Calculated properties

r2SCAN meta-GGA gives PdAl6Ge2 [P-62m] an energy above hull of 96 meV/atom, a cohesive energy of 3.84 eV/atom, a states at Fermi level of 0.35 per eV per atom, an unenhanced Sommerfeld coefficient of 7.38 mJ/(mol K²) and a density of 4.57 g/cm³.
r2SCAN meta-GGA predicts that Ge1 La1 Mg1 [P4/nmm] has an energy above hull of 1 meV/atom, a cohesive energy of 3.89 eV/atom, a states at Fermi level of 0.30 per eV per atom, an unenhanced Sommerfeld coefficient of 2.10 mJ/(mol K²) and a density of 5.26 g/cm³.